Simulation summary

1. Ba2LaCu2VO8 (space group P4/mmm, no. 123): MACE-MPA-0 (machine-learned potential) conventional cell volume (Z = 1) 188.2 Å³
2. Mo2BC (molybdenum borocarbide) (space group Cmcm, no. 63): DFT-r2SCAN conventional cell volume 165.3 Å³, number of formula units Z 4
3. SrMgAu2Si (space group I-4m2, no. 119): DFT-r2SCAN conventional cell volume (10 atoms) 216.4 Å³, volume per atom 21.64 Å³
4. CeNi (space group Cmcm): DFT-r2SCAN conventional cell volume (Z = 4) 159.8 Å³, volume per atom 19.98 Å³